Q: What does HSE06 give for tetragonal PtMn in No. 123?
A: The volume of the unit cell (Z = 1) is 30.50 Å³.

Task: estimate the r2SCAN result for Fe2PdCuSb2 in P4mm.
Answer: unit cell volume (Z = 1) 99.12 Å³

Task: estimate the PBEsol result for trigonal ordered CdTe0.25S0.25Se0.5 in No. 156.
Answer: unit cell volume 456.2 Å³ and number of atoms in the cell 16

Q: What does rev-vdW-DF2 give for trigonal MoSeTe in No. 164?
A: The unit cell volume (Z = 2) is 137.2 Å³.

Task: estimate the r2SCAN result for BaSO4 in I41/amd.
Answer: volume of the conventional unit cell 385.2 Å³, number of atoms in the cell 24 and volume per atom 16.05 Å³

Q: What does r²SCAN+rVV10 give for monoclinic CsAlTi2O6 in No. 12?
A: The unit cell volume (40 atoms) is 552.4 Å³ and the volume per atom is 13.81 Å³.

Task: estimate the PBEsol result for tetragonal Au5InAl4 in No. 123.
Answer: conventional cell volume 169.6 Å³, number of formula units Z 1 and volume per atom 16.96 Å³

Task: estimate the r2SCAN result for trigonal Y2Pt6Ge in No. 164.
Answer: unit cell volume (Z = 1) 161.1 Å³

Task: estimate the EAM (force field) result for tetragonal PtCoCu4Ni2 in No. 123.
Answer: volume of the unit cell 92.02 Å³ and number of atoms in the cell 8

Task: estimate the SevenNet-l3i5 (machine-learned potential) result for cubic perovskite silver tantalate.
Answer: cell volume V 63.95 Å³ and number of formula units Z 1

Q: What does PBE give for tetragonal YPb2TaO6 in No. 123?
A: The unit-cell volume is 150.1 Å³, the number of atoms in the cell is 10 and the volume per atom is 15.01 Å³.

Q: What does HSE06 give for monoclinic TiPt3Ag2 in No. 10?
A: The unit cell volume (6 atoms) is 94.61 Å³.

Task: estimate the r²SCAN+rVV10 result for tetragonal BaGaAlSe4 in No. 125.
Answer: cell volume 400.1 Å³ and number of formula units Z 2

Q: What does PET-MAD-S 1.6 (machine-learned potential) give for trigonal RhCu3Al6 in No. 156?
A: The cell volume is 147.6 Å³, the number of formula units Z is 1 and the volume per atom is 14.76 Å³.

Task: estimate the HSE06 result for ilmenite-type potassium metaantimonate.
Answer: volume of the unit cell (hexagonal axes) 462.9 Å³ and number of atoms in the cell 30

Q: What does MACE-MPA-0 (machine-learned potential) give for orthorhombic MgMn2SSe2 in No. 44 (remark: not the ground state)?
A: The volume of the conventional unit cell is 303.9 Å³ and the number of atoms in the cell is 12.